DFT results

When AlSr2BaO (space group P4/mmm) is calculated with r2SCAN+rVV10, the plasma frequency is 1.64 eV, the root-mean-square Fermi velocity is 2.45 ×10⁵ m/s, the resistivity–mean free path product (ρλ) is 51.7 ×10⁻¹⁶ Ω m², the smallest intraband plasma frequency is 1.46 eV, the largest principal plasma frequency is 1.94 eV and the figure of merit ρλ along the optimal transport axis is 38.4 ×10⁻¹⁶ Ω m².
When Na2(NH3)2Te (space group C2/m) is calculated with vdW-DF3-opt2, the ΔEf is -0.5 eV/atom.
We ran r2SCAN with HSE06 band edges on a La antisite on the Zr site in lanthanum zirconate (La2Zr2O7) (space group Fd-3m) (growth conditions giving the lowest defect formation energy) and found that its energy of defect formation with the Fermi level at the gap centre is 0.24 eV.
We ran r2SCAN+rVV10 on Na2PaU2S6 (space group C2/m) and found that its theoretical band-gap energy is 0.1 eV.
We ran r2SCAN+rVV10 with HSE06 band edges on GaSb (110) with an InGaAs2 (100) [zincblende (110)] overlayer and found that its valence band offset Ev(InGaAs2) − Ev(GaSb) is -0.523 eV and its conduction band offset Ec(InGaAs2) − Ec(GaSb) is -0.578 eV.
We ran r2SCAN + spin-orbit coupling on holes in CuGaCl4 (space group P-42c) (remark: The holes are so heavy that they may hop rather than move in bands, which the calculation assumes) and found that its largest ratio of power factor to scattering time at 300 K is 3.4 ×10¹⁰ W/(m K² s), its largest ratio of power factor to scattering time at 600 K is 4.0 ×10¹⁰ W/(m K² s) and its largest ratio of power factor to scattering time at 900 K is 3.6 ×10¹⁰ W/(m K² s).
When MnNiF6 (space group R-3) (T = 600 K) is calculated with r2SCAN+U, the lattice thermal conductivity (κl) along [100] is 4.0 W/mK, the κL along b is 4.0 W/mK and the κL,c is 5.4 W/mK.
When ZnCa2Ba (space group Immm) is calculated with r2SCAN meta-GGA, the E_above_hull is 43 meV/atom, the atomisation energy per atom is 2.00 eV/atom and the ρ_calc is 3.06 g cm⁻³.
When MoCr2Nb2Ta (space group Cmmm) is calculated with HSE12, the atomic volume is 15 Å^3/atom.
When Pd2HfSi2 (space group I4/mmm) is calculated with r2SCAN meta-GGA, the interband ε2 at 3 eV is 13 and the interband ε2 at 5 eV is 10.
We ran DFT (PBEsol) on AlScSi (space group Cmcm) (remark: without LO-TO splitting) and found that its highest optical phonon frequency at Γ is 397 cm⁻¹.
When Eu2BrClF2 (space group P4mm) is calculated with r2SCAN meta-GGA, the theoretical minimum direct band gap is 1.19 eV.